DFT results

We ran hybrid DFT (HSE06) on Sr4CuAuAs2 in I4mm (remark: doubtful: it includes the strain energy of another functional's geometry) and found that its E − E(P4/mmm order, 100% unlike pairs) is 55.39 meV/atom. When a (110) slab of orthorhombic Ni<sub>2</sub>Zr<sub>2</sub>Ge<sub>3</sub> in #63 (film 7.6 angstroms in thickness) is calculated with DFT (r2SCAN), the nearest-neighbor distance averaged over all atoms is 2.438 Å, the geometric slab thickness excluding atomic radii is 6.432 Å and the minimum nearest-neighbour distance is 2.296 Å. When a substitutional Ni impurity at the Ta site in trigonal Ba<sub>3</sub>CdTa<sub>2</sub>O<sub>9</sub> in #164 is calculated with r²SCAN with HSE06 band edges, the (2+/1+) thermodynamic transition level below the conduction band edge is 4.97 eV, the (1+/1−) thermodynamic transition level above the valence band edge is 1.20 eV, the (1+/1−) thermodynamic transition level below the conduction band edge is 3.90 eV, the (1−/2−) thermodynamic transition level above the valence band edge is 2.51 eV and the (1−/2−) thermodynamic transition level below the conduction band edge is 2.59 eV. When InVO4 in Cmcm is calculated with hybrid DFT (HSE06), the magnetic moment is 0.00 μB/atom. We ran DFT (r2SCAN) on monoclinic Ag<sub>4</sub>MgPd<sub>3</sub>O<sub>8</sub> in #12 and found that its magnetic moment is 0.05 μB/atom. We ran r²SCAN+D4 on LiLa2AuO2Se2 in P-4m2 and found that its average volume per atom is 19.1 Å³/atom. We ran DFT (r2SCAN) on tetragonal ScZnSn<sub>2</sub> in #123 and found that its 5p-projected electron count per Sn site in the occupied bands is 3.0 and its occupied Sn 5p band centre relative to E<sub>F</sub> is -3.50 eV. When 2H-AuAlO2 in P63/mmc is calculated with SG4, the lowest zone-centre optic mode frequency (negative when imaginary) is 57.23 1/cm. When cubic TiRhCuSn in #216 is calculated with DFT-PBEsol, the lowest zone-centre optic mode frequency (negative when imaginary) is 107.4 1/cm. When orthorhombic CaCuNpSe<sub>3</sub> in #63 is calculated with DFT (r2SCAN), the hole effective mass along the a axis is 0.34 m0, the hole effective mass along c is 2.2 m0 and the effective mass of holes in the b direction is 2.2 m0. We ran r²SCAN+U and HSE06 on orthorhombic FeVO<sub>4</sub> in #63 and found that its strongest IR peak position is 643 1/cm, its IR intensity of the most intense mode is 1962 km/mol, its sum of IR intensities is 7350 km/mol and its wavenumber of the highest-lying longitudinal polar phonon is 1014 1/cm. We ran MGGAC on monoclinic C<sub>4</sub>Te<sub>6</sub> in #14 and found that its CBM effective mass is 0.74 m0.